When orthorhombic lithium cobalt chloride Li₂CoCl₄ (space group Cmmm, No. 65) is calculated with GGA-PBE, the ΔEf is -1.32 eV atom⁻¹.
We ran GGA-PBE on cubic Zr-Co-Bi compound ZrCoBi (space group F4̄3m, No. 216) and found that its V/N is 20.1 Å³/atom.
When tantalum-doped WS₂ with a dopant concentration of 10^18 cm⁻³, grown at 1100 °C and anion share 0.1 is calculated with VASP (PBEsol with hybrid band edges) (remark: in holes, at the solubility limit), the log10 of the maximum achievable doping in cm⁻³ is 20.57.
We ran r²SCAN on vacancy-ordered double perovskite PtRb₂Cl₆ (space group Fm3̄m, No. 225) and found that its modulus of rigidity (Hill average) is 9.11 GPa, its E_Hill is 22.96 GPa, its elastic constant C11 is 25.22 GPa, its elastic constant C12 is 11.24 GPa and its elastic constant C44 is 10.88 GPa.